Simulation summary

When ScMn2B6 (space group Immm, No. 71) (AFM stacking of FM (010) layers) is calculated with LDA (remark: doubtful: it includes the strain energy of another functional's geometry), the energy relative to the ferromagnetic start is 20.04 meV per Mn atom.

We ran rev-vdW-DF2 on MnPt2Se6 (space group C2/m, No. 12) (spin-restricted) and found that its energy relative to the ferromagnetic start is 993.2 meV per Mn atom.